Calculated properties

AgAlO2 (silver aluminum oxide) (P6_3/mmc) | CHGNet 0.3.0 (machine-learned potential) | unit cell volume (8 atoms) 91.26 Å³ | volume per atom 11.41 Å³
NbCo intermetallic (Pnma) | r2SCAN | unit cell volume (16 atoms) 222.2 Å³
Na2Mn(SO4)2 (C2/c) | r²SCAN+U+rVV10 | unit cell volume (Z = 4) 618.8 Å³
ZrAs (R3m) | HSE06 | unit cell volume (hexagonal axes, Z = 6) 242.2 Å³ | volume per atom 20.18 Å³
TaTiN (P4/nmm) | LDA | unit cell volume 72.23 Å³ | number of formula units Z 2
Ce6Mg23Si (Fm-3m) | r2SCAN | unit cell volume (120 atoms) 3096 Å³ | volume per atom 25.80 Å³
Ta3C2 (tantalum carbide) (P6_3/mmc) | r2SCAN | unit cell volume (Z = 4) 254.4 Å³ | volume per atom 12.72 Å³
TcNi intermetallic (I4_1/amd) | r2SCAN | unit cell volume (Z = 4) 98.88 Å³
CdBeZn2S4 (cadmium beryllium zinc sulfide) (R3m) | LDA | unit cell volume (hexagonal axes, 24 atoms) 445.7 Å³ | volume per atom 18.57 Å³
Nd2 O2 Te1 (I4/mmm) | r²SCAN+rVV10 | unit cell volume 210.5 Å³ | number of formula units Z 2
Ba16CoSc7Mo8O48 (Fmmm) | r²SCAN+U | unit cell volume (Z = 4) 4394 Å³
Cs2CdF4 (I4/mmm) | SevenNet-l3i5 (machine-learned potential) | unit cell volume 311.7 Å³ | number of atoms in the cell 14
VPt2Al4 (R-3m) | HSE06 (remark: not the ground state) | unit cell volume (hexagonal axes, 21 atoms) 324.8 Å³
Li2NbBiO6 (lithium niobium bismuth oxide) (R3) | PBE | unit cell volume (hexagonal axes) 369.1 Å³ | number of atoms in the cell 30 | volume per atom 12.30 Å³
alpha-NaH2N (Fddd) | r2SCAN | unit cell volume (64 atoms) 719.9 Å³
B2 MgAg (Pm-3m) | LDA | unit cell volume (Z = 1) 33.98 Å³